DFT results

Calculations on Zn$_3$Hg$_4$Se$_2$Te$_5$ in #160 with Stillinger-Weber (force field) yield a unit cell volume (hexagonal axes) of 1243 Å³ and a number of atoms in the cell of 42.

With HSE06+D3, we obtain for vanadium pentasulfide in #59 a unit cell volume (Z = 2) of 357.3 Å³.

With AM05, we obtain for Mo$_3$Ti$_3$Si$_5$ in #8 a cell volume V (Z = 2) of 326.4 Å³ and a volume per atom of 14.84 Å³.

With AM05, we obtain for Ti4FeZn in P4/mmm a unit-cell volume of 88.06 Å³ and a number of formula units Z of 1.

Calculations on InNb$_2$ in #63 with DFT-HSE06 yield a unit cell volume of 226.8 Å³, a number of formula units Z of 4 and a volume per atom of 18.90 Å³.

With DFT-r2SCAN, we obtain for Ni$_2$PtRhGe$_2$ in #99 a unit-cell volume (6 atoms) of 79.43 Å³ and a volume per atom of 13.24 Å³.

Calculations on cesium tin iodide in #160 with PET-OMat-S (machine-learned potential) yield a cell volume V (hexagonal axes, Z = 3) of 761.9 Å³.

Calculations on pentaborane(11) in #14 with r2SCAN+rVV10 yield a cell volume (64 atoms) of 545.9 Å³.